K4AlSe3 (C2/m) / r2SCAN+rVV10 / unit-cell volume (32 atoms): 1024 Å³
Ga2Al2P3As (Cm) / r2SCAN meta-GGA / unit-cell volume: 335.9 Å³ / number of formula units Z: 2